Cs<sub>2</sub>Pb<sub>2</sub>O<sub>3</sub> (space group Pmmn, #59)
functional: r2SCAN+rVV10
unit cell volume: 366.9 Å³
number of atoms in the cell: 14

TcBe<sub>22</sub> (space group Fd-3m, #227)
functional: r²SCAN
cell volume (184 atoms): 1516 Å³
volume per atom: 8.240 Å³

Al<sub>2</sub>InGaO<sub>6</sub> (space group R3, #146)
functional: LDA
cell volume V (hexagonal axes): 286.4 Å³
number of formula units Z: 3

CrTiSi<sub>3</sub>C<sub>5</sub> (space group P3m1, #156)
functional: HSE06
unit cell volume (10 atoms): 110.6 Å³

Hg<sub>2</sub>Zn<sub>4</sub>S<sub>3</sub>Se<sub>3</sub> (space group P3m1, #156)
functional: PBEsol
volume of the unit cell: 272.9 Å³
number of atoms in the cell: 12

Au<sub>4</sub>Al<sub>2</sub>Sn<sub>3</sub>BiSb<sub>2</sub> (space group I-42m, #121)
functional: PBEsol
unit cell volume (Z = 2): 575.1 Å³

Cu<sub>2</sub>HfI<sub>6</sub> (space group P2<sub>1</sub>/c, #14)
functional: r2SCAN+D4
volume of the unit cell (Z = 2): 647.3 Å³

KB2F7 (space group C2)
functional: r2SCAN+rVV10
unit cell volume: 289.8 Å³
number of atoms in the cell: 20